Simulation summary

Task: estimate the r2SCAN and r2SCAN+rVV10 result for C$_{11}$H$_{10}$Cl$_2$N$_4$OZn (Fdd2).
Answer: static k value 3.9

Q: What does DFT-PBEsol give for ordered Mg$_{0.5}$Zn$_{0.5}$Se (P3m1)?
A: The static k value is 8.8.

Q: What does DFT-PBEsol give for HKO$_2$Se (P2$_1$/m)?
A: The static k value is 6.0.

Q: What does r2SCAN and HSE06 give for BaCuSi2O6 (I4/mmm) (remark: has imaginary modes)?
A: The static k value is 8.9.